DFT results

Ca5FP3 (#193) was studied in DFT-r2SCAN (remark: has imaginary modes), where its most imaginary phonon frequency equals -40 cm-1, its highest phonon frequency equals 370 cm-1 and its highest longitudinal phonon frequency at gamma equals 370 cm-1. Within DFT-r2SCAN, Nb5W2 (#166) is found to have a density of 11.43 g/cm³, an energy above competing phases of 7 meV/atom, a cohesive energy of 6.90 eV/atom and a states at Fermi level of 0.97 per eV per atom. L12 CrPt3 (#221) was studied in WC, where its density of states within about 0.2 eV of the Fermi level equals 1.278 states/eV per atom, its mean Fermi velocity equals 2.916 10⁵ m/s, its spin polarisation near the Fermi level equals 56.55 % and its largest spin moment on one atom equals 2.766 μB. In the lab, it shows an ordered moment of 2.22 μB (for Cr, 300 K, ordered alloy). Within r²SCAN+U, SrPu(PO4)2 (C2/m) is found to have an energy above hull of 11 meV/atom and a density of 5.07 g/cm³.